{"compound": "RbSeO2F", "space_group": "Pnma", "method": "r²SCAN", "volume [Å³ per atom]": 18.9}
{"compound": "Cd1 Pb4 S5", "space_group": "I4/m, tetragonal", "method": "r2SCAN+SOC", "volume [Å³ per atom]": 25.4}
{"compound": "In2 Lu3 Y1 Zn2", "space_group": "P-4m2, tetragonal", "method": "PET-OMat-S (machine-learned potential)", "volume [Å³ per atom]": 23.7}
{"compound": "Cr1 O4 Ta1", "space_group": "P2_1/c, monoclinic", "method": "r2SCAN+U", "volume [Å³ per atom]": 10.9}